compound	space group	system	method	remark	result
P-3m1 TiSe2(0001) on R-3m MoB2(01-12)	-	-	r2SCAN+rVV10	-	work of interfacial separation 1.39 J m-2; minimum interfacial distance 2.48 Å; CPD 1.23 eV
TaTi2Co9	P-3m1	-	r2SCAN+rVV10	-	density of states within about 0.4 eV of the Fermi energy 1.034 states/eV per atom
Sr2Pd6AlP	R-3m	-	r2SCAN	-	⟨V_Bader⟩(Sr) 19.9 Å³; ⟨V_Bader⟩(Pd) 23.5 Å³; ⟨V_Bader⟩(Al) 7.6 Å³; ⟨V_Bader⟩(P) 15.2 Å³
Mn2ZrAl	Fm-3m	-	r2SCAN	-	d ln M/d ln V 1.02; bulk modulus under hydrostatic loading 83.5 GPa
Nb4Fe4CoSb4	P-43m	double counting: fixed, bands: r2scan, kelvin: 600	r2SCAN+DMFT at 600 K with a fixed double counting	-	minimum of the magnetic-ion character at the VBM and at the CBM (DMFT, 0 if gapless or if the gap is set by a wide band) 0.00 %
Ni6Zn2C	Fm-3m	aluminum-on-zinc substitution, on 1 of 8 sublattice sites	HSE06	-	density of states within about 0.4 eV of the Fermi energy 0.223 states/eV per atom
GeV2S4	C2/m	-	r2SCAN	-	magnitude of C_Q(V) 3.13 MHz; highest V NQR frequency 0.662 MHz
Ag2MgSnS4	I-4	-	r2SCAN	-	K/G 3.84; longitudinal speed of sound 4.25 km s⁻¹; speed of sound (transverse waves) 1.87 km s⁻¹; average sound speed v_avg 2.11 km s⁻¹; Debye temperature T_D 218 K; minimum lattice thermal conductivity κ_min 0.54 W/mK
(101) Ba3Au4Sn4 surface	Immm	-	r2SCAN	-	work function Φ 2.7 eV
PbLa2Br8	C2/m	-	r2SCAN+rVV10	-	Pb 6s electron count per atom (filled states) 2.0; occupied Pb 6s band center relative to the valence band maximum -6.42 eV; Pb 6p electron count per atom (filled states) 1.4; La 5d electron count per atom (filled states) 1.6; La 4f electron count per atom (filled states) 0.2; occupied La 4f band center relative to the valence band maximum -1.50 eV
NaPuSnCl6	P-31c	-	r2SCAN+U	-	Pu–Cl nearest-neighbor distance 2.74 Å; Na–Cl nearest-neighbor distance 2.79 Å; Sn–Cl nearest-neighbor distance 2.86 Å
FeN	F-43m	double counting: fixed, bands: pbesol, kelvin: 600	PBEsol+DMFT at 600 K with a fixed double counting, paramagnetic	-	E_g (DMFT, paramagnetic) 0.0 eV; largest long-lived local moment of the paramagnet along a single axis from dynamical mean-field theory 0.89 μB; maximum instantaneous local moment along a single axis (DMFT) 2.13 μB
Y3ScRh4	P4/mmm	-	r2SCAN	-	average QTAIM charge of Y 1.60 e; average QTAIM charge of Sc 1.59 e; average QTAIM charge of Rh -1.60 e
Cu2Ge	I4/mmm	-	r2SCAN	-	N_3d(E_F) of Cu in states/(eV·Cu atom) 0.098; N_4s(E_F) of Ge in states/(eV·Ge atom) 0.068; N_4p(E_F) of Ge in states/(eV·Ge atom) 0.38
AmOBr	-	free-standing 2D crystal, +1.5% in-plane biaxial strain	PBEsol+U	-	magnetic moment 2.0 Bohr magnetons per atom
NiAlSb	F-43m	-	LDA (VWN)	-	density of states within about 0.2 eV of the Fermi energy 0.289 states/eV per atom; average Fermi velocity 7.062 10⁵ m/s
La3SbTe2	C2/c	-	HSE06	-	computed energy band gap 0.0 eV
β-SnS	Cmcm	electrons	r2SCAN + spin-orbit coupling	The undoped crystal's own electrons and holes change the coefficient by 10 μV/K or more up to 10¹⁸ per cm³ at 600 K and up to 10¹⁹ at 900 K, and the second set's often at heavier doping and lower temperature too. Those values, of which some even have their sign reversed, hang on the gap, and on giving electrons and holes the same relaxation time. r2SCAN usually makes a gap too narrow. HSE06 gives these bands a gap of 0.55 eV	Seebeck coefficient at 600 K and a carrier concentration of 1e+18 cm⁻³ -142 μV K⁻¹; Seebeck coefficient at 600 K and a carrier concentration of 1e+19 cm⁻³ -254 μV K⁻¹; Seebeck coefficient at 600 K and a carrier concentration of 1e+20 cm⁻³ -100 μV K⁻¹
(20-1) Ga2Se5 surface	C2/m	terminated by Se over Se and Ga	r2SCAN+rVV10	-	change in distance of the outermost Se atoms from the slab midplane on relaxation -0.02 Å
K2CeI2Cl4	C2/m	-	r2SCAN+rVV10	-	magnitude of C_Q(Cl) 4.27 MHz; highest Cl NQR frequency 2.15 MHz
Y2ScZrO	P4/mmm	-	r2SCAN	-	absorption cross section per particle volume (C_abs/V) for a small sphere immersed in water, 400 to 700 nm 21 μm²/μm³; absorption cross section per particle volume (C_abs/V) for a small sphere immersed in water, 700 to 1350 nm 6.1 μm²/μm³
InSb4Te7	P-3m1	-	G0W0@r2SCAN	-	G0W0 band narrowing at the Fermi level (r2SCAN starting point) -5 %; occupied bandwidth from G₀W₀ on top of r²SCAN 6.19 eV; Fermi-level renormalisation factor Z from single-shot GW on r²SCAN 0.735
ZnTe	P6_3mc	antisite tellurium on the zinc sublattice, 2b site (1/3, 2/3, 0.75)	DD-RSH-CAM	further charges may be stable	(2+/+) charge transition level above the VBM 0.35 eV; (2+/+) charge transition level below the CBM 2.46 eV; (+/0) charge transition level above the VBM 0.63 eV; (+/0) charge transition level below the CBM 2.19 eV; (0/2-) charge transition level above the VBM 1.73 eV; (0/2-) charge transition level below the CBM 1.08 eV
YZr2Ga	Cmcm	(110) surface, 4.2 Å film	PET-OMAD-S (machine-learned potential)	-	surface energy σ 1.6 J m-2
YMn2O6	P-31m	-	r2SCAN+U	metallic, and in good metals electrons carry most of the heat	K/G 2.83; longitudinal speed of sound 7.12 km s⁻¹; speed of sound (transverse waves) 3.49 km s⁻¹; average sound speed v_avg 3.92 km s⁻¹; Debye temperature T_D 520 K; minimum lattice thermal conductivity κ_min 1.6 W/mK
Rb2ZrAt6	Fm-3m	-	r2SCAN+rVV10	-	effective mass of electrons 1.20 m₀
AgRhGeS4	Imma	calculated at 300 K	r2SCAN	-	lattice thermal conductivity along the a axis 4.9 W/mK; lattice thermal conductivity along [010] 5.4 W/mK; lattice thermal conductivity along the c axis 5.0 W/mK
LaGa2	I4_1/amd	-	r2SCAN	-	bulk modulus B 74 GPa
TlTaS3	Pnma	antisite sulfur on the thallium sublattice	r2SCAN with HSE06 band edges	further charges may be stable	no-phonon line energy for electron trapping by the defect in charge state +2 0.67 eV; Franck-Condon shift d_FC for capture of an electron by a center of charge +2 0.35 eV; average phonon energy for electron capture in charge state +2 31 meV; lower limit on the Huang–Rhys factor for electron capture by a center of charge +2 11.4; classical barrier height E_b for radiationless electron capture at defect charge +2 0.07 eV
GaAs(110) [F-43m] on top of BeTe(110) [F-43m]	-	-	r2SCAN+rVV10	-	work of interfacial separation 1.41 J m-2; minimum interfacial distance 2.22 Å; interfacial dipole 0.103 eV
CuPd2PtO6	Cmmm	-	r2SCAN+U	-	Cu 3d electron count per atom (filled states) 9.2; occupied Cu 3d band center relative to the Fermi level -3.99 eV; Pd 4d electron count per atom (filled states) 8.0; occupied Pd 4d band center relative to the Fermi level -4.43 eV; Pt 5d electron count per atom (filled states) 8.0; occupied Pt 5d band center relative to the Fermi level -3.48 eV
Ca4Bi2Te	I-42d	at 300 K	r2SCAN+rVV10	-	frequency below which phonons contribute 50% of κ_L 33 cm⁻¹; frequency below which phonons contribute 90% of κ_L 67 cm⁻¹